* orthorhombic Cu3Ti2 (space group Cmcm, #63), under +4.5% shear between [001] and [100]: r2SCAN meta-GGA mean distance to the nearest neighbour 2.552 Å, shortest distance from Cu to its first shell of neighbours 2.495 Å, longest distance from Cu to its first shell of neighbours 2.835 Å
* tetragonal PdNiFe2N (space group P4/mmm, #123): r2SCAN meta-GGA formation energy -0.16 eV per atom